Computed values

Compound & Space group & Functional & Result \\
\hline
AgGeO(AsO4) & C2/c, #15 & r²SCAN & conventional cell volume (Z = 4) 369.0 Å³; volume per atom 11.53 Å³ \\
HfTi5In6 & Immm, #71 & SevenNet-l3i5 (machine-learned potential) & conventional cell volume 472.9 Å³; number of formula units Z 2 \\
PdAg4Sn & C2/m, #12 & HSEsol & conventional cell volume 205.4 Å³; number of formula units Z 2 \\
Na3Th2PuN6 & C2/m & r²SCAN & conventional cell volume 381.6 Å³; number of formula units Z 2 \\
MgCdSnS3 & P3m1, #156 & r²SCAN & conventional cell volume 125.5 Å³; number of atoms in the cell 6 \\
Ta3V5O20 & P4, #75 & r²SCAN+U & conventional cell volume (28 atoms) 355.6 Å³; volume per atom 12.70 Å³ \\
Bi2MgS4 & C2/m, #12 & HSE & conventional cell volume (Z = 4) 691.9 Å³ \\
Cu2Au2TiO4 & P42/n, #86 & r²SCAN+U & conventional cell volume (18 atoms) 325.3 Å³; volume per atom 18.07 Å³ \\
Al3NPAs & P3m1, #156 & DFT-LDA & conventional cell volume 103.2 Å³; number of formula units Z 1 \\
Mg12Ni2Pb3 & I4/mmm, #139 & r²SCAN & conventional cell volume (Z = 2) 729.6 Å³ \\
Ti4AlSn & P-6m2, #187 & LAK & conventional cell volume (6 atoms) 107.5 Å³ \\
Y2Zn3Al & Cm, #8 & PET-OMAD-S (machine-learned potential) & conventional cell volume (Z = 2) 234.2 Å³ \\